When a Be/AlSb(001) stack is calculated with r2SCAN with HSE06 band edges (remark: this method failed a lab check: a barrier's change between two contacts on one III–V crystal; this method failed a lab check: a barrier's change between two nitrides or other such compounds on Si or Ge), the Schottky barrier to the conduction band is 0.99 eV and the Schottky barrier to the valence band is 0.58 eV.
When a TmAu(111) contact to LuPO$_4$(110) is calculated with r2SCAN+rVV10 with HSE06 band edges (remark: this method failed a lab check: a barrier's change between two metals on one substrate; 4f levels left out), the Schottky barrier to the conduction band is 2.70 eV and the Schottky barrier to the valence band is 5.59 eV.